With PBEsol, we obtain for YTaW4 (F-43m) a cell volume (24 atoms) of 436.2 Å³.
With r2SCAN, we obtain for MgMnSi (P4/nmm) a volume of the conventional unit cell of 100.2 Å³ and a number of atoms in the cell of 6.
With PBEsol, we obtain for rubidium calcium hydride (Rb2CaH4) (I4/mmm) a unit cell volume (14 atoms) of 287.3 Å³.
With GFN1-xTB (tight binding), we obtain for indium nitride (InN) a unit cell volume of 69.66 Å³ and a number of formula units Z of 2.
Calculations on niobium technetium hydride (Nb4Tc4H) (P4/mmm) with r2SCAN yield a conventional cell volume of 130.6 Å³ and a number of formula units Z of 1.
With r2SCAN, we obtain for HfTa3C4 (Pm-3m) a volume of the unit cell (8 atoms) of 91.12 Å³ and a volume per atom of 11.39 Å³.
Calculations on ordered Zr0.25Ti0.75O2 (P-4m2) with r2SCAN yield a unit cell volume of 146.1 Å³, a number of atoms in the cell of 12 and a volume per atom of 12.17 Å³.
Calculations on sodium lanthanum hafnium oxide (NaLaHf2O6) (I-42m) with SevenNet-0 (machine-learned potential) yield a cell volume of 269.6 Å³ and a number of atoms in the cell of 20.
Calculations on Cd4S2SeTe (P-4m2) with PET-MAD-S 1.6 (machine-learned potential) yield a unit cell volume (8 atoms) of 227.9 Å³.
With PET-OMat-S (machine-learned potential), we obtain for HfNiGeSi (P21/m) a unit cell volume (Z = 2) of 132.7 Å³.
With r2SCAN, we obtain for B2 MgLa a volume of the unit cell of 63.15 Å³ and a number of atoms in the cell of 2.
With rVV10, we obtain for CH3F2NOS (P-1) a volume of the unit cell (Z = 2) of 200.5 Å³.
Calculations on the Am-Zn compound AmZn5 (P6/mmm) with r2SCAN yield a volume of the conventional unit cell (Z = 1) of 103.6 Å³.
With HISS+SOC, we obtain for the Pd-Au-Ga compound PdAu6Ga (I4/mmm) a cell volume of 267.1 Å³ and a number of formula units Z of 2.
With MACE-MPA-0 (machine-learned potential), we obtain for Sn3Hf3N8 (Imm2) a unit-cell volume (Z = 2) of 373.8 Å³.
With r2SCAN, we obtain for zirconium nickel silicide (Zr2Ni3Si) (P63/mmc) a cell volume V of 167.8 Å³ and a number of atoms in the cell of 12.
With r2SCAN, we obtain for calcium magnesium nitride (CaMg2N2) (P-3m1) a volume of the conventional unit cell (Z = 1) of 65.35 Å³ and a volume per atom of 13.07 Å³.
With r2SCAN+rVV10, we obtain for calcium platinum antimonide (Ca3PtSb2) (Pnma) a cell volume V (24 atoms) of 655.4 Å³ and a volume per atom of 27.31 Å³.
With PET-OMat-S (machine-learned potential), we obtain for In2AlB2N5 (R3m) a unit cell volume (hexagonal axes) of 321.8 Å³, a number of atoms in the cell of 30 and a volume per atom of 10.73 Å³.
Calculations on cadmium calcium telluride (CdCaTe2) (P4/mmm) with r2SCAN yield a unit-cell volume (Z = 1) of 122.1 Å³ and a volume per atom of 30.52 Å³.
Calculations on barium titanium tin oxide (Ba3Ti2SnO9) (Cmmm) with LAK yield a unit cell volume (Z = 2) of 407.1 Å³.
Calculations on barium oxide (Ba4O3) (P-43m) with LAK yield a unit-cell volume of 229.1 Å³ and a number of atoms in the cell of 7.
With rev-vdW-DF2, we obtain for Pt5PdTe12 (C2/m) a unit cell volume (36 atoms) of 936.9 Å³ and a volume per atom of 26.03 Å³.
With r2SCAN+rVV10, we obtain for cesium rubidium platinum telluride (Cs5RbPtTe2) (Pm) a unit cell volume (Z = 1) of 410.4 Å³.